Computed values

| Formula | Symmetry | System | Theory | Remark | Result | observed |
|---|---|---|---|---|---|---|
| IrPdGe₂ | Pmc2₁ | - | PBEsol+DMFT | - | electronic heat capacity coefficient γ 1.728 mJ/(mol K²) | - |
| SnIn₇Mg₄ | P1̄ | - | DFT (r2SCAN) | - | energy above hull 62 meV/atom; cohesive energy 2.30 eV/atom; states at Fermi level 0.38 per eV per atom; unenhanced Sommerfeld coefficient 10.8 mJ/(mol K²); density 5.86 g/cm³; formation energy with spin-orbit coupling -0.060 eV/atom | - |
| Heusler InPd₂Lu | - | - | DFT (r2SCAN) | - | energy above hull 0.0 meV/atom; cohesive energy 4.62 eV/atom; states at Fermi level 0.43 per eV per atom; unenhanced Sommerfeld coefficient 4.08 mJ/(mol K²); density 11.29 g/cm³ | - |
| Co₆Zr₃Ge₂ | Im3̄m | - | DFT (r2SCAN) | - | energy above hull 74 meV/atom; cohesive energy 5.22 eV/atom; states at Fermi level 0.76 per eV per atom; unenhanced Sommerfeld coefficient 19.6 mJ/(mol K²); density 8.08 g/cm³ | - |
| amorphous Hf33La30Al29Si8 oxide | - | - | r2SCAN+rVV10 | a learned potential made the glass | vibrational entropy at 300 K 2.41 k_B per atom; zero-point energy 71.6 meV/atom | - |
| Ni₂ZrGe | P6₃/mmc | +2.4% (0001) biaxial strain | PBEsol+DMFT | - | electronic heat capacity coefficient γ 9.200 mJ/(mol K²) | - |
| HfNb3C4 | Pm-3m | - | PBEsol+DMFT | - | electronic heat capacity coefficient γ 6.800 mJ/(mol K²) | - |
| BiSn₃Pd₄Ca₂ | P4̄m2 | - | DFT (r2SCAN) | - | energy above hull 66 meV/atom; cohesive energy 3.91 eV/atom; states at Fermi level 0.46 per eV per atom; unenhanced Sommerfeld coefficient 10.9 mJ/(mol K²); density 7.71 g/cm³; formation energy with spin-orbit coupling -0.628 eV/atom | - |
| Ca3Pd7Bi4 | C2/m | - | DFT (r2SCAN) | - | energy above hull 6 meV/atom; cohesive energy 3.75 eV/atom; states at Fermi level 0.41 per eV per atom; unenhanced Sommerfeld coefficient 13.4 mJ/(mol K²); density 9.26 g/cm³; formation energy with spin-orbit coupling -0.569 eV/atom | - |
| CuCoBa₂N | P4/mmm | at the lattice parameters of Ba₂CoAuN | PBEsol+DMFT | - | electronic heat capacity coefficient γ 31.530 mJ/(mol K²) | - |
| Bi₃Y₄Se | Cmmm | - | r2SCAN+rVV10 | - | energy above hull 19 meV/atom; cohesive energy 4.81 eV/atom; states at Fermi level 0.26 per eV per atom; unenhanced Sommerfeld coefficient 4.96 mJ/(mol K²); density 7.52 g/cm³; formation energy with spin-orbit coupling -1.330 eV/atom | - |
| NaCl-type tin antimonide (SnSb) | - | - | DFT (PBEsol) | - | mean linear thermal expansion coefficient at 300 K 16.70 10⁻⁶/K; mean Grüneisen parameter at 300 K 2.057; heat capacity at constant pressure at 300 K 51.22 J/(mol K); entropy at 298.15 K 94.68 J/(mol K) | SnSb (phase not stated): linear thermal expansion coefficient 15.8 10⁻⁶/K (298 K) |
| TaFe4Ag | F-43m | - | DFT (r2SCAN) | - | energy above hull 164 meV/atom; cohesive energy 4.79 eV/atom; states at Fermi level 1.17 per eV per atom; unenhanced Sommerfeld coefficient 16.62 mJ/(mol K²); density 10.54 g/cm³; formation energy with spin-orbit coupling 0.120 eV/atom | - |
| InMg₂PN₄ | Pmn2₁ | - | DFT (r2SCAN) | - | vibrational entropy (50 K) 4.8 J/(mol K); vibrational entropy (100 K) 22.4 J/(mol K); vibrational entropy (200 K) 68.0 J/(mol K); vibrational entropy (298 K) 113.6 J/(mol K); vibrational entropy (600 K) 223.2 J/(mol K); vibrational entropy (1000 K) 317.6 J/(mol K) | - |
| BaTi12S16 | Cm | - | DFT (r2SCAN) | - | energy above hull 0.0 meV/atom; cohesive energy 5.37 eV/atom; states at Fermi level 0.46 per eV per atom; unenhanced Sommerfeld coefficient 31.6 mJ/(mol K²); density 3.83 g/cm³ | - |
| RuV₈ | I4/mmm | - | DFT (r2SCAN) | - | energy above hull 3 meV/atom; cohesive energy 5.02 eV/atom; states at Fermi level 1.28 per eV per atom; unenhanced Sommerfeld coefficient 27.27 mJ/(mol K²); density 7.12 g/cm³ | - |
| Ni₂MgP | Cmcm | - | DFT (r2SCAN) | - | energy above hull 37 meV/atom; cohesive energy 4.14 eV/atom; states at Fermi level 0.49 per eV per atom; unenhanced Sommerfeld coefficient 4.64 mJ/(mol K²); density 5.60 g/cm³ | - |
| Al2CTe | I-42d | - | DFT (r2SCAN) | - | isochoric heat capacity (50 K) 14.8 J/(mol K); isochoric heat capacity (100 K) 37.2 J/(mol K); isochoric heat capacity (200 K) 64.8 J/(mol K); isochoric heat capacity (298 K) 78.4 J/(mol K); isochoric heat capacity (600 K) 93.2 J/(mol K); isochoric heat capacity (1000 K) 97.2 J/(mol K) | - |
| Ta2RhZn | P4/nmm | - | PET-MAD, harmonic, at constant volume, on a structure that the potential relaxed and DFT didn't | - | harmonic heat capacity at 298 K by a learned potential 96.0 J/(mol K) | - |
| NiIr | P4/mmm | - | PET-OMAD-S (machine-learned potential) | - | entropy at 298.15 K 63.82 J/(mol K) | - |
| CdSiN₂ | I4̄2d | - | PET-OMAD-S (machine-learned potential) | - | lowest optical phonon at the zone centre (negative if imaginary) 104.0 cm⁻¹; mean linear thermal expansion coefficient at 300 K 3.611 10⁻⁶/K; mean Grüneisen parameter at 300 K 0.815; heat capacity at constant pressure at 300 K 67.76 J/(mol K); entropy at 298.15 K 69.44 J/(mol K) | - |
| CuLaBaO₄ | I4mm | +3% biaxial strain in (001), no Poisson relaxation | PBEsol+DMFT | - | electronic heat capacity coefficient γ 5.558 mJ/(mol K²) | - |
| α-HgI2 | P42/nmc | - | r2SCAN+rVV10 | - | vibrational entropy (50 K) 54.6 J/(mol K); vibrational entropy (100 K) 96.6 J/(mol K); vibrational entropy (200 K) 145.2 J/(mol K); vibrational entropy (298 K) 174.6 J/(mol K); vibrational entropy (600 K) 226.5 J/(mol K); vibrational entropy (1000 K) 264.6 J/(mol K) | standard entropy 180 J/(mol K) (α (red, tetragonal), 298.15 K) |
| Rh₂Ta₄C | Fd3̄m | - | r2SCAN, quasi-harmonic to first order, at constant pressure, with the electrons' part, if any | - | heat capacity at constant pressure at 300 K by r2SCAN 163.8 J/(mol K) | - |
| Pd₉YSr₂ | R3̄m | - | DFT (r2SCAN) | - | energy above hull 71 meV/atom; cohesive energy 4.30 eV/atom; states at Fermi level 0.55 per eV per atom; unenhanced Sommerfeld coefficient 15.5 mJ/(mol K²); density 8.95 g/cm³ | - |
| Pd12GeBi3 | P4/mmm | - | DFT (r2SCAN) | - | energy above hull 48 meV/atom; cohesive energy 3.99 eV/atom; states at Fermi level 0.69 per eV per atom; unenhanced Sommerfeld coefficient 26.1 mJ/(mol K²); density 12.32 g/cm³; formation energy with spin-orbit coupling -0.203 eV/atom | - |
| Ag₅Pt₆ | C2/m | - | DFT (r2SCAN) | - | energy above hull 38 meV/atom; cohesive energy 4.44 eV/atom; states at Fermi level 0.62 per eV per atom; unenhanced Sommerfeld coefficient 16.2 mJ/(mol K²); density 16.09 g/cm³; formation energy with spin-orbit coupling -0.024 eV/atom | - |
| Fe₂VSc | P4/mmm | - | DFT (r2SCAN) | - | energy above hull 126 meV/atom; cohesive energy 4.51 eV/atom; states at Fermi level 0.81 per eV per atom; unenhanced Sommerfeld coefficient 7.64 mJ/(mol K²); density 5.92 g/cm³ | - |
| aluminum nitride (AlN) | R3m | - | DFT (r2SCAN) | - | lowest optical phonon at the zone centre (negative if imaginary) 145.0 cm⁻¹; mean linear thermal expansion coefficient at 300 K 2.942 10⁻⁶/K; thermal expansion coefficient across the c axis at 300 K 3.077 10⁻⁶/K; thermal expansion coefficient along the c axis at 300 K 2.672 10⁻⁶/K; mean Grüneisen parameter at 300 K 0.794; heat capacity at constant pressure at 300 K 29.68 J/(mol K) | AlN (P63mc): linear thermal expansion coefficient 4.3 10⁻⁶/K (ceramic, 298 to 673 K, 99.8% pure), linear thermal expansion coefficient 4.65 10⁻⁶/K (along c, 293 to 673 K), heat capacity 30.2 J/(mol K) (300 K, tabulated as constant-volume specific heat); AlN (hexagonal, P63mc): linear thermal expansion coefficient 5.3 10⁻⁶/K (in the basal plane) |
| Al₄Pd₃Mn | P4/mmm | - | DFT (r2SCAN) | - | energy above hull 41 meV/atom; cohesive energy 4.47 eV/atom; states at Fermi level 0.34 per eV per atom; unenhanced Sommerfeld coefficient 6.32 mJ/(mol K²); density 7.06 g/cm³ | - |
| AlRuCrV | F4̄3m | - | DFT (r2SCAN) | - | energy above hull 34 meV/atom; cohesive energy 4.95 eV/atom; states at Fermi level 0.54 per eV per atom; unenhanced Sommerfeld coefficient 5.12 mJ/(mol K²); density 7.13 g/cm³ | - |
| cobalt(II) fluoride (CoF2) | P4₂/mnm | - | r2SCAN+U | - | isochoric heat capacity (50 K) 10.5 J/(mol K); isochoric heat capacity (100 K) 30.0 J/(mol K); isochoric heat capacity (200 K) 54.3 J/(mol K); isochoric heat capacity (298 K) 63.9 J/(mol K); isochoric heat capacity (600 K) 71.7 J/(mol K); isochoric heat capacity (1000 K) 73.8 J/(mol K) | heat capacity 68.78 J/(mol K) (rutile, 298 K) |